* tetragonal Zr7Au in P4/mmm: AM05 unit cell volume (Z = 1) 168.3 Å³
* tetragonal ZrCu in P4/nmm: r²SCAN cell volume 69.28 Å³, number of atoms in the cell 4
* cubic ZnPt in Pm-3m: PBEsol cell volume 27.88 Å³, number of formula units Z 1
* cubic Zr4BN3 in Pm-3m: r2SCAN+rVV10 unit-cell volume (Z = 1) 100.4 Å³, volume per atom 12.55 Å³
* cubic TaMoW2 in Fm-3m: SevenNet-0 (machine-learned potential) unit cell volume (16 atoms) 264.9 Å³
* cubic Rh3PbH in Pm-3m: r²SCAN unit-cell volume 65.35 Å³, number of formula units Z 1, volume per atom 13.07 Å³
* orthorhombic palladium monosilicide: PBEsol volume of the unit cell (8 atoms) 116.7 Å³
* rhombohedral Zn2SSe in R-3m: PBE+D3(BJ) unit-cell volume (hexagonal axes) 205.9 Å³, number of atoms in the cell 12
* orthorhombic TaNi2Te2 in Pnma: optB88-vdW volume of the unit cell (Z = 4) 405.0 Å³
* triclinic Li5B3O4F6 in P1: r²SCAN cell volume 153.2 Å³, number of atoms in the cell 18
* LaAlO3 in I4/mcm: SevenNet-0 (machine-learned potential) volume of the unit cell (20 atoms) 222.7 Å³, volume per atom 11.13 Å³
* monoclinic Ti4V3N7 in C2/m: GFN1-xTB (tight binding) unit cell volume (Z = 2) 233.4 Å³
* rhombohedral CsCd4As3 in R-3m: r2SCAN+rVV10 unit-cell volume (hexagonal axes, Z = 3) 665.3 Å³
* rock salt lanthanum phosphide in Fm-3m: PBEsol volume of the conventional unit cell (8 atoms) 213.7 Å³, volume per atom 26.71 Å³
* rhombohedral SrCd3Cl8 in R-3m: r2SCAN+rVV10 cell volume (hexagonal axes, 36 atoms) 943.6 Å³
* SnSi5Ge5C in Pm: PET-MAD-S 1.6 (machine-learned potential) volume of the conventional unit cell 243.7 Å³, number of atoms in the cell 12, volume per atom 20.31 Å³
* orthorhombic GeSiO4 in P21212: PET-OMAD-S (machine-learned potential) cell volume 101.4 Å³, number of atoms in the cell 12
* tetragonal SrCd2InGe in I4mm: r²SCAN (remark: doubtful) volume of the conventional unit cell 255.8 Å³, number of formula units Z 2
* AlTiAsO6 in P321: HSE06 unit cell volume 251.1 Å³, number of formula units Z 3
* monoclinic BaBi2F8 in C2/m: HSE06 cell volume 337.9 Å³, number of atoms in the cell 22
* orthorhombic Cu2VO5 in Pnma: r²SCAN volume of the conventional unit cell 377.9 Å³, number of formula units Z 4
* MoPdAg2 in C2/m: r²SCAN volume of the unit cell 2597 Å³, number of atoms in the cell 160
* hexagonal PrRh2IrB2 in P6222: r2SCAN+rVV10 volume of the conventional unit cell 243.5 Å³, number of atoms in the cell 18
* trigonal ZrAl5C4 in P3m1: HSE06 volume of the conventional unit cell 126.5 Å³, number of formula units Z 1
* orthorhombic Mg5Cd6 in Cmmm: r²SCAN unit cell volume 474.5 Å³, number of atoms in the cell 22, volume per atom 21.57 Å³
* triclinic AlGe in P-1: r²SCAN unit cell volume 84.52 Å³, number of formula units Z 2
* tetragonal La2TiRuO6 in P4/mmm: SevenNet-l3i5 (machine-learned potential) volume of the unit cell 125.4 Å³, number of formula units Z 1
* monoclinic YNb3C3 in C2/m: r²SCAN volume of the conventional unit cell (84 atoms) 1176 Å³, volume per atom 14.00 Å³
* monoclinic La2CoRu2Ni in C2/m: PBEsol cell volume V 203.7 Å³, number of formula units Z 2
* cubic LiPdGa2 in Fm-3m: PBEsol cell volume V (16 atoms) 225.3 Å³
* hexagonal Rh4CuAl5 in P-6m2: HSE06 cell volume V 140.0 Å³, number of formula units Z 1, volume per atom 14.00 Å³
* C16 Zr2Ni: vdW-DF2 unit cell volume (Z = 4) 235.3 Å³